1. trirutile cobalt tantalate: BLYP cell volume V 216.5 Å³, number of atoms in the cell 18
2. rhombohedral BaSm$_{2}$MnHPO$_{2}$F$_{2}$ in R3m: DFT (r2SCAN) conventional cell volume (hexagonal axes) 498.3 Å³, number of formula units Z 3, volume per atom 16.61 Å³
3. monoclinic lithium ditellurite in P2$_{1}$/c: r²SCAN+D4 unit cell volume 493.2 Å³, number of atoms in the cell 36
4. cubic ScCu$_{5}$ in F$\bar{4}$3m: DFT (LDA) conventional cell volume (24 atoms) 299.1 Å³
5. LaCu3Ti4O12 in Im-3: DFT (r2SCAN) unit cell volume (40 atoms) 415.6 Å³
6. orthorhombic In$_{4}$PAs$_{3}$ in Amm2: DFT-PBEsol unit cell volume 440.0 Å³, number of formula units Z 2
7. monoclinic Nb$_{2}$Mo$_{8}$Mn in C2/m: DFT (r2SCAN) cell volume 347.8 Å³, number of atoms in the cell 22, volume per atom 15.81 Å³
8. zincblende aluminum phosphide in F$\bar{4}$3m: GFN1-xTB (tight binding) cell volume V (8 atoms) 172.0 Å³
9. orthorhombic CsYHgSe$_{3}$ in Cmcm: RPBE cell volume (Z = 4) 841.2 Å³
10. cubic AgCuAuSn in F$\bar{4}$3m: DFT (LDA) unit cell volume 265.4 Å³, number of atoms in the cell 16, volume per atom 16.59 Å³
11. zincblende copper(I) iodide: DFT (r2SCAN) volume of the unit cell 218.2 Å³, number of formula units Z 4
12. orthorhombic GdCu$_{3}$Ga$_{2}$ in Cmmm: DFT (r2SCAN) unit cell volume (12 atoms) 187.6 Å³
13. CsNbB2O6 in Pmn21: r²SCAN+rVV10 cell volume (Z = 2) 289.8 Å³
14. Pd4CuAg in P-1: MACE-MPA-0 (machine-learned potential) conventional cell volume 92.24 Å³, number of formula units Z 1
15. CsLuF4 in Cmcm: DFT (r2SCAN) conventional cell volume (24 atoms) 510.5 Å³
16. trigonal SrPbMgH$_{6}$ in P3m1: hybrid DFT (HSE06) volume of the unit cell (9 atoms) 111.7 Å³